Simulation summary

Ba1 Cu7 K3 S6 in C2/m, No. 12 | r²SCAN | density of states effective mass for electrons 1.1 m₀ | Nc at 300 K 2.8e+19 cm^-3 | energy separation to the next conduction band 1.10 eV | hole effective mass mh* 0.90 m₀ | valence-band density-of-states effective mass 1.8 m₀ | 300 K effective density of valence-band states NV 6.2e+19 cm^-3
Rb6AuI3Br2 in C2/m | r2SCAN+rVV10 | average volume of rubidium atoms by Bader partitioning 30.2 Å^3 | average volume of gold atoms by Bader partitioning 54.1 Å^3 | average volume of iodine atoms by Bader partitioning 62.8 Å^3 | average volume of bromine atoms by Bader partitioning 50.1 Å^3
Bi2OTe2 in Cmc21 | r²SCAN | formation enthalpy -0.5 eV atom⁻¹
Au1 Ti1 in P4/mmm, No. 123 | r²SCAN | total magnetic moment per atom 0.0 Bohr magnetons per atom
amorphous InGaZnO4, La on In's site | HSE (remark: this method missed its lab check; a learned potential made the glass; only 3 of 6 sites gave a value) | site-to-site standard deviation of the vertical transition level (+1 → 0) relative to the valence band maximum 0.35 eV
Y2Ni4CuAs3 in P-4m2 | r²SCAN | number of 4s electrons per arsenic atom in filled states 1.6 | occupied As 4s band center relative to the Fermi level -12.27 eV | number of 4p electrons per arsenic atom in filled states 3.9 | occupied As 4p band center relative to the Fermi level -4.53 eV
Al2 Ga4 Zn5 in C2/m, No. 12 | r²SCAN | elastic constant C44 29.6 GPa | elastic constant C55 17.3 GPa | elastic constant C66 28.4 GPa | elastic constant C15 -1.7 GPa | elastic constant C25 0.3 GPa | elastic constant C35 -2.5 GPa
Br1 Ca1 F1 Hg3 in P4/nmm, No. 129 | r²SCAN | V/N 25 Å^3/atom
Al8 La1 Mn4 in I4/mmm, No. 139 | r²SCAN | N(EF) 0.34 per eV per atom
Cr1 Cu2 In1 O4 in P-3m1, No. 164 | r2SCAN+U | average volume of copper atoms by Bader partitioning 15.7 Å^3 | average volume of indium atoms by Bader partitioning 10.9 Å^3 | average volume of chromium atoms by Bader partitioning 8.4 Å^3 | average volume of oxygen atoms by Bader partitioning 11.9 Å^3
zinc-blende indium(III) arsenide in F-43m, No. 216, Feᵢ, at the chemical potential limit most favorable to the defect | r2SCAN+rVV10 with HSE06 band edges (remark: further charges may be stable) | formation energy in the +3 charge state with the Fermi level at the valence band maximum 1.44 eV | formation energy in the +2 charge state with the Fermi level at the valence band maximum 1.13 eV | formation energy in the +1 charge state with the Fermi level at the valence band maximum 1.54 eV
BaMnBi2O8 in C2/m | HSE | average nearest-neighbor distance at the 4-coordinate Bi site 2.000 Å